Simulation summary

Within r2SCAN, Ca7RuN6 in Pbcn, No. 60 is found to have a conduction-band effective mass of 3.20 m_0. Ba2ScAuS6 in Fm-3m was studied in HSE06, where its calculated VBM–CBM gap equals 0.00 eV.